Calculated properties

## RbAlSe2 [No. 70]
r2SCAN+rVV10 results
conventional cell volume (Z = 16): 1973 Å³

## Ag2CdPb [F-43m]
LAK results
conventional cell volume (Z = 4): 389.2 Å³